Calculated properties

| compound | symmetry | system | method | result |
|---|---|---|---|---|
| monoclinic K2Ag2GeBr6 | C2/m | - | r2SCAN+rVV10 | nearest-neighbour Ag–Br distance 2.56 Å; nearest-neighbour Ge–Br distance 2.78 Å; nearest-neighbour K–Br distance 3.23 Å |
| hexagonal Tc | P6_3/mmc | (10-12)-oriented surface | r²SCAN | work function Φ 4.65 eV |
| tetragonal Y5Al2Ge | I4/mcm | - | r²SCAN | net magnetization 0.07 μB/atom |
| triclinic C16H22O8 | P-1 | at a pressure of 2 GPa | r²SCAN | computed electronic band gap 2.84 eV |
| Pnma Ni2Ge(101) on Imm2 Cu2GeTe3(010) | - | - | r2SCAN+rVV10 | work of separation (WoS) 1.25 J/m²; shortest interatomic distance across the interface 2.33 Å; contact potential difference Φ(Ni2Ge) − Φ(Cu2GeTe3) 0.288 eV |
| tetragonal CrPt2Cu | I4/mmm | - | r2SCAN + SOC | Cr orbital moment for magnetization along [110] 0.070 μ_B; Cr orbital moment for magnetization along [1 −1 0] 0.068 μ_B |
| tetragonal BaZrN2 | I-42d | - | PBEsol | CBM effective mass 0.41 mₑ |
| rhombohedral Rb2NaNp3O12 | R-3m | - | r2SCAN shifted to the HSE06 gap | ordinary-ray index of refraction at a wavelength of 589 nm 2.27; n (E ∥ c, λ = 589 nm) 2.00 |